Simulation summary

r²SCAN predicts that InGaS3 (P61) has a vibrational contribution to the entropy at 50 K of 18.5 J/(mol K), a vibrational contribution to the entropy at 100 K of 51.5 J/(mol K), a vibrational contribution to the entropy at 200 K of 109.5 J/(mol K), a vibrational contribution to the entropy at 298 K of 152.0 J/(mol K), a vibrational contribution to the entropy at 600 K of 234.5 J/(mol K) and a vibrational contribution to the entropy at 1000 K of 297.0 J/(mol K).